Calculated properties

r²SCAN run on Mg₄Au₂Zn (#166) finished: CIE 1976 lightness = 90, a* coordinate in CIELAB color space = -4, b* = -4, CIE 1976 a,b chroma = 6